Simulation summary

r2SCAN+rVV10 run on orthorhombic LiAgThSe3 in #63 finished: energy above hull (E_hull) = 88 meV per atom, cohesion energy = 4.52 eV atom⁻¹, density = 6.44 g cm⁻³, formation energy E_f calculated with spin–orbit coupling (SOC) = -1.316 eV atom⁻¹
r2SCAN+rVV10 run on LiSn2IBr4 in C2/m, 119Sn Mössbauer spectrum finished: Sn Mössbauer shift δ (w.r.t. CaSnO3 or SnO2) = 4.09 mm/s, QS(Sn) = -0.54 mm/s, principal EFG component Vzz at the Sn site = 6.37 ×10²¹ V/m², asymmetry parameter of the electric field gradient at Sn = 0.44
r2SCAN with HSE06 band edges run on chalcopyrite-type CuPN2, Cu_i, in equilibrium with the phases into which the crystal would decompose (remark: further charges may be stable) finished: formation energy in the +1 charge state with the Fermi level at the valence band maximum = 2.87 eV, formation energy in the -1 charge state with the Fermi level at the valence band maximum = 9.18 eV
r2SCAN+U+rVV10 run on orthorhombic Cs2MoBr5Cl in #42 finished: hole effective mass along [010] = 1.8 m_e, effective mass of holes in the a direction = 2.6 m_e, hole mass parallel to the c-axis = 12 m_e
r2SCAN + SOC run on hexagonal YMn4B in #191 finished: magnetic anisotropy energy density = -2.12 MJ/m³, anisotropy energy E_ani = -0.29 meV per magnetic atom, net spin magnetization = 0.64 T
r2SCAN run on CuSe in P63mc finished: Cu 3d electron count per atom (filled states) = 9.6, DOS-weighted average of E − EF over occupied Cu 3d states = -2.62 eV, Se 4p electron count per atom (filled states) = 4.7, DOS-weighted average of E − EF over occupied Se 4p states = -3.16 eV
r2SCAN run on trigonal Y3AsSe2 in #164 finished: intensity reflection coefficient at 450 nm = 20 %, intensity reflection coefficient at 550 nm = 10 %, intensity reflection coefficient at 633 nm = 17 %, intensity reflection coefficient at 650 nm = 28 %
r2SCAN+D3(BJ) run on PtNb2S6 in P1 finished: density = 5.440 g cm⁻³, average nearest-neighbor distance ⟨dNN⟩ = 2.380 angstrom, lattice parameter along the a axis = 6.742 angstrom, lattice constant b = 6.773 angstrom, cell parameter along the c axis = 8.961 angstrom